{"compound": "Cu2Ge", "space_group": "P-62m", "system": "neutral missing Ge atom (v_Ge), 2d site at (1/3, 2/3, 0.5), Ge-rich limit", "method": "DFT-r2SCAN", "unrelaxed formation energy [eV]": 0.34, "change of net moment [μB]": 0.0}
{"compound": "natrochalcite-type NaCo2Mo2O10H3", "method": "r²SCAN+U", "mean electron effective mass [electron masses]": 6.10}
{"compound": "film of Pb (111) on delafossite-type PdCoO2 (01−11)", "method": "r²SCAN+rVV10", "remark": "this method failed its lab check", "work of separation [J/m²]": 1.65, "work of adhesion (at most twice the metal's surface energy) [J/m²]": 0.93, "contact angle [degrees]": 0}
{"compound": "Ti2Pd3Pt3", "space_group": "P63/mmc", "method": "DFT-r2SCAN", "interband ε2 (0.5 eV)": 20, "interband ε2 (0.75 eV)": 23, "interband ε2 (1 eV)": 31, "interband ε2 (1.25 eV)": 35, "interband ε2 (1.5 eV)": 35, "interband ε2 (2 eV)": 43}
{"compound": "Ti3RhGe2", "space_group": "Immm", "method": "DFT-r2SCAN", "interband ε2 (3 eV)": 12, "interband ε2 (5 eV)": 12}
{"compound": "Ag3AuTeSe", "space_group": "R3", "method": "DFT-HSE06", "volume [Å³ per atom]": 24.4}
{"compound": "Mg3Rh2Ag", "space_group": "P4/mmm", "method": "DFT-r2SCAN", "calculated band gap [eV]": 0.00}
{"compound": "LaZnB5O10 (10-1)", "space_group": "P2_1/c", "system": "top layer O, then B (out of BO2), 2 O (out of BO2) and O, from the bulk band edges", "method": "DFT-HSE06", "surface electron affinity [eV]": 1.38}
{"compound": "Ba2InOsO6", "space_group": "Fm-3m", "method": "GW (G0W0@r²SCAN)", "calculated least direct gap [eV]": 2.50, "quasiparticle weight at valence top": 0.75, "quasiparticle weight at conduction bottom": 0.76}
{"compound": "SrIrPdGa2", "space_group": "P4/nmm", "method": "TM", "remark": "doubtful: it includes the strain energy of another functional's geometry", "formation energy [eV per atom]": -0.58}
{"compound": "Y4Ga2O", "space_group": "P2_1/m", "method": "DFT-r2SCAN", "volume [Å³ per atom]": 24.4}
{"compound": "Sc12Ni5In", "space_group": "Immm", "method": "DFT-r2SCAN", "reflectance (450 nm) [%]": 47, "reflectance (550 nm) [%]": 53, "reflectance (633 nm) [%]": 55, "reflectance (650 nm) [%]": 56}
{"compound": "C8H8HoNO9", "space_group": "P-1", "method": "r²SCAN+rVV10", "nearest neighbours (H–O) [Å]": 0.97, "nearest neighbours (N–H) [Å]": 1.05, "nearest neighbours (H–C) [Å]": 1.08, "nearest neighbours (C–O) [Å]": 1.23, "nearest neighbours (C–C) [Å]": 1.39, "nearest neighbours (Ho–O) [Å]": 2.24}
{"compound": "K2SrSnS4", "space_group": "I-42m", "system": "-3% (001) biaxial strain", "method": "DFT-PBEsol", "energy relative to the unstrained cell [meV/atom]": 8.205, "mean in-plane stress, positive in tension [GPa]": -1.805}
{"compound": "Sn2Te3", "space_group": "R-3m", "method": "rev-vdW-DF2", "net magnetic moment [μB per atom]": 0.00}
{"compound": "Mg2P2Se6", "space_group": "R-3", "system": "holes", "method": "HSE06 + spin-orbit coupling", "Seebeck coefficient at 900 K (doping 1e+18 per cm³) [μV/K]": 728, "Seebeck coefficient at 900 K (doping 1e+19 per cm³) [μV/K]": 530, "Seebeck coefficient at 900 K (doping 1e+20 per cm³) [μV/K]": 332, "Seebeck coefficient at 900 K (doping 1e+21 per cm³) [μV/K]": 143}
{"compound": "Pd2Pt6Al", "space_group": "P4_2/mnm", "method": "DFT-r2SCAN", "unscreened plasma energy of free electrons [eV]": 4.92, "plasmonic quality −ε1/ε2 at 633 nm": 0.84, "sunlight absorbed by an opaque piece [%]": 25, "daylight through a 10 nm film [%]": 21, "width of hyperbolic range [eV]": 0.00, "mean interband ε2 from 800 to 2500 nm": 59}
{"compound": "Pd2CuAu6", "space_group": "C2/m", "method": "DFT-r2SCAN", "unscreened plasma energy of free electrons [eV]": 6.57, "least unscreened plasma energy over polarisations [eV]": 6.27, "plasmonic quality −ε1/ε2 at 633 nm": 0.76, "sunlight absorbed by an opaque piece [%]": 29, "daylight through a 10 nm film [%]": 32, "width of hyperbolic range [eV]": 0.00}
{"compound": "tetradymite-type Bi2Te2Se", "space_group": "R-3m", "system": "Pb substitutional on Bi (Pb_Bi)", "method": "DFT-HSE06", "transition level above valence band (0/-1) [eV]": 0.00, "transition level below conduction band (0/-1) [eV]": 0.71}
{"compound": "Rb2AgSnBr5", "space_group": "Cmc21", "method": "r²SCAN+rVV10", "mean electron effective mass [electron masses]": 0.74}
{"compound": "AgCr5S8", "space_group": "P2_1/m", "method": "DFT-r2SCAN", "mean Bader basin volume (Ag) [Å³]": 23.8, "mean Bader basin volume (Cr) [Å³]": 9.5, "mean Bader basin volume (S) [Å³]": 23.0}
{"compound": "BaCu2F6", "space_group": "P21/m", "method": "DFT-HSE06", "calculated band gap [eV]": 4.76}
{"compound": "TlPbPuBr6", "space_group": "P-31c", "method": "r²SCAN+U", "site moments (Pu) [μB]": 4.81}
{"compound": "Mg2AgIn8", "space_group": "P4/mmm", "method": "DFT-r2SCAN", "absorption of a small sphere in water (400 to 700 nm) [μm²/μm³]": 4.7, "absorption of a small sphere in water (700 to 1350 nm) [μm²/μm³]": 1.3}